DFT results

With GFN1-xTB (tight binding), we obtain for Si3C (P-4m2) a cell volume V (4 atoms) of 64.14 Å³.